First-principles data

formula; symmetry; theory; unit cell volume (Z = 4) [Å³]
BaSi; Pnma, No. 62; PET-OMat-S (machine-learned potential); 252.5